Crystal	Symmetry	Theory	Result
tetragonal GaCu<sub>2</sub>AgTe<sub>4</sub>	No. 121	r2SCAN+rVV10	C11 64.0 GPa; C12 57.5 GPa; C13 52.0 GPa; C33 65.7 GPa; C44 12.9 GPa; C66 22.0 GPa
monoclinic AlCu<sub>5</sub>	No. 12	r2SCAN	C46 0.4 GPa
MnAu8In2	Immm	r2SCAN	C44 29.2 GPa; C55 21.5 GPa; C66 26.9 GPa
triclinic C<sub>10</sub>H<sub>10</sub>BrClN<sub>2</sub>OS	No. 2	r2SCAN+rVV10	C11 14.3 GPa; C12 11.5 GPa; C13 11.0 GPa; C22 22.2 GPa; C23 5.4 GPa; C33 33.3 GPa
tetragonal InPdMg	No. 107	r2SCAN	C11 117 GPa; C12 89.4 GPa; C13 68.9 GPa; C33 116 GPa; C44 61.8 GPa; C66 53.1 GPa
tetragonal MoTiCu<sub>6</sub>Se<sub>8</sub>	No. 111	r2SCAN	C11 79.1 GPa; C12 18.7 GPa; C13 17.9 GPa; C33 81.3 GPa; C44 19.5 GPa; C66 21.3 GPa
Y4Pt3Ag	Pm	r2SCAN	C44 38.8 GPa; C55 29.2 GPa; C66 41.1 GPa; C15 -0.5 GPa; C25 0.9 GPa; C35 -0.8 GPa
Cu(NO3)2·6H2O	P-1	r2SCAN+rVV10	C11 49.0 GPa; C12 27.8 GPa; C13 7.7 GPa; C22 79.6 GPa; C23 16.6 GPa; C33 35.6 GPa
orthorhombic Nb<sub>3</sub>B<sub>4</sub>	No. 71	r2SCAN	C11 570 GPa; C12 166 GPa; C13 131 GPa; C22 492 GPa; C23 168 GPa; C33 564 GPa
monoclinic C<sub>14</sub>H<sub>12</sub>O<sub>2</sub>Se	No. 15	r2SCAN+rVV10	C11 24.5 GPa; C12 15.7 GPa; C13 8.1 GPa; C22 18.9 GPa; C23 4.8 GPa; C33 27.7 GPa
Ba2BiPdO6	C2/m	r2SCAN	C44 59.0 GPa; C55 12.9 GPa; C66 19.7 GPa; C15 -1.3 GPa; C25 4.7 GPa; C35 26.2 GPa
orthorhombic FeZnSiO<sub>4</sub>	No. 63	r2SCAN+U	C11 205 GPa; C12 98.2 GPa; C13 78.1 GPa; C22 290 GPa; C23 158 GPa; C33 317 GPa